Simulation summary

Crystal  Method  Remark  Result
Ca (100)/ZrPtGe (100) junction, lattice match 2  r2SCAN+rVV10  -  work of interfacial separation 2.76 J/m2; closest atomic contact across the interface 2.91 Å; contact potential difference Φ(Ca) − Φ(ZrPtGe) -2.18 eV
YF₃ (111)/KO (110) junction  r2SCAN+rVV10  -  work of interfacial separation 1.26 J/m2; closest atomic contact across the interface 2.08 Å; interfacial dipole 1.20 eV
P63mc AlN(10-10) on P63/mmc Na3P(10-11)  r2SCAN+rVV10  -  work of interfacial separation 1.16 J/m2; closest atomic contact across the interface 2.39 Å; interfacial dipole 2.76 eV
Bi₂Se₃O₁₀ (100)/YN (100) junction  r2SCAN+rVV10  -  work of interfacial separation 1.13 J/m2; closest atomic contact across the interface 1.84 Å; interfacial dipole 2.57 eV
Fm-3m Pt(100) on Fm-3m NbC(100)  r2SCAN+rVV10  -  work of interfacial separation 3.60 J/m2; closest atomic contact across the interface 2.08 Å; contact potential difference Φ(Pt) − Φ(NbC) 2.08 eV
PbI₂ (0001) [4H polytype]/MoSe₂ (0001) junction  r2SCAN+rVV10  -  work of interfacial separation 0.230 J/m2; closest atomic contact across the interface 3.75 Å; interfacial dipole -0.0562 eV
CaO₂ (001)/LiCoO₂ (0001) junction  r2SCAN+rVV10  -  work of interfacial separation 0.871 J/m2; closest atomic contact across the interface 1.89 Å; interfacial dipole 1.12 eV
I-42d CuBS2(101) on I-42d CuInSe2(101), fit 2  r2SCAN+rVV10  -  work of interfacial separation 0.829 J/m2; closest atomic contact across the interface 2.25 Å; interfacial dipole -0.144 eV
ScS (100)/cubic CdS (100) junction  r2SCAN+rVV10  this method failed a lab check: work of separation  work of interfacial separation 0.805 J/m2
AlN (101̄0)/InGa₃N₄ (010) [wurtzite (11-20)] junction  r2SCAN+rVV10  -  work of interfacial separation 2.08 J/m2; closest atomic contact across the interface 1.93 Å; interfacial dipole -0.0458 eV
MgO (100)/monoclinic Ga₂O₃ (100) junction  r2SCAN+rVV10  -  work of interfacial separation 2.13 J/m2; closest atomic contact across the interface 2.03 Å; interfacial dipole -1.29 eV
Sb (0001)/Y₂SiO₅ (001) interface  r2SCAN+rVV10  this method failed a lab check: a work of adhesion's change between two substrates  work of separation (WoS) 0.420 J/m2; work of adhesion (limited to the metal's work of cohesion) 0.418 J/m2; equilibrium contact angle 67.0 degrees
Cmcm ZrSi2(010) on F-43m ErAuSn(110)  r2SCAN+rVV10  this method failed a lab check: work of separation  work of interfacial separation 2.52 J/m2
ScPt (111)/CoSn₂ (110) junction  r2SCAN+rVV10  -  work of interfacial separation 2.34 J/m2; closest atomic contact across the interface 2.42 Å; contact potential difference Φ(ScPt) − Φ(CoSn₂) -1.79 eV
NbB₂ (101̄1)/ScTe (101̄0) junction  r2SCAN+rVV10  -  work of interfacial separation 1.14 J/m2; closest atomic contact across the interface 2.32 Å; contact potential difference Φ(NbB₂) − Φ(ScTe) 0.81 eV
Sb₂S₃ (101)/tetragonal PbTiO₃ (100) junction  r2SCAN+rVV10  -  work of interfacial separation 0.59 J/m2; closest atomic contact across the interface 2.16 Å; interfacial dipole 1.07 eV
SnO (001)/CuAlSe₂ (110) junction  r2SCAN+rVV10  -  work of interfacial separation 0.429 J/m2; closest atomic contact across the interface 2.57 Å; interfacial dipole -1.00 eV
NiSi₂ (110)/RbCaF₃ (110) junction  r2SCAN+rVV10  this method failed a lab check: work of separation  work of interfacial separation 0.58 J/m2
4H SiC(11-20) on C2/c BiVO4(010)  r2SCAN+rVV10  -  work of interfacial separation 2.64 J/m2; closest atomic contact across the interface 1.65 Å; interfacial dipole -0.0961 eV
polar orthorhombic ZrO₂ (100)/ScAlN₂ (010) [wurtzite (10-10)] junction  r2SCAN+rVV10  -  work of interfacial separation 1.99 J/m2; closest atomic contact across the interface 2.06 Å; interfacial dipole 1.83 eV
SnWO₄ (110)/MgCN₂ (011̄2) junction  r2SCAN+rVV10  -  work of interfacial separation 0.508 J/m2; closest atomic contact across the interface 2.05 Å; interfacial dipole -0.0155 eV
BaMg₂P₂ (0001)/cubic PbTiO₃ (110) junction  r2SCAN+rVV10  -  work of interfacial separation 1.37 J/m2; closest atomic contact across the interface 1.93 Å; interfacial dipole -0.15 eV
Pd(001) on W-ended W2B(001) (CuAl2 structure)  r2SCAN+rVV10  this method failed its lab check  work of separation (WoS) 5.82 J/m2; work of adhesion (limited to the metal's work of cohesion) 4.20 J/m2; equilibrium contact angle 0 degrees
Au (111)/CdBr₂ (0001) [4H polytype] junction  r2SCAN+rVV10  this method failed a lab check: work of separation  work of interfacial separation 0.373 J/m2
cubic ZnS (110)/GaP (110) junction  r2SCAN+rVV10  -  work of interfacial separation 1.66 J/m2; closest atomic contact across the interface 2.32 Å; interfacial dipole -0.0637 eV
Zn (0001)/Sc₂Si₂O₇ (110) interface  r2SCAN+rVV10  this method failed a lab check: a work of adhesion's change between two substrates  work of separation (WoS) 0.46 J/m2; work of adhesion (limited to the metal's work of cohesion) 0.46 J/m2; equilibrium contact angle 102 degrees
I-42d CuBSe2(101) on F-43m BN(110)  r2SCAN+rVV10  -  work of interfacial separation 0.44 J/m2; closest atomic contact across the interface 2.03 Å; interfacial dipole 0.33 eV
Al₃Sc (111)/AlF₃ (011̄2) interface  r2SCAN+rVV10  this method failed a lab check: a work of adhesion's change between two substrates  work of separation (WoS) 0.580 J/m2; work of adhesion (limited to the metal's work of cohesion) 0.579 J/m2; equilibrium contact angle 128 degrees
Zr₅Si₃ (101̄0)/YP (100) junction  r2SCAN+rVV10  -  work of interfacial separation 2.34 J/m2; closest atomic contact across the interface 2.66 Å; contact potential difference Φ(Zr₅Si₃) − Φ(YP) -0.19 eV
KF (100)/SiGe (110) junction, lattice match 2  r2SCAN+rVV10  -  work of interfacial separation 0.167 J/m2; closest atomic contact across the interface 3.35 Å; interfacial dipole -0.370 eV
Pnma YCuS2(100) on I41/a CaZnF4(101)  r2SCAN+rVV10  -  work of interfacial separation 1.35 J/m2; closest atomic contact across the interface 2.12 Å; interfacial dipole 1.08 eV
GaS (0001)/AlF₃ (0001) junction  r2SCAN+rVV10  -  work of interfacial separation 0.149 J/m2; closest atomic contact across the interface 3.01 Å; interfacial dipole -0.0465 eV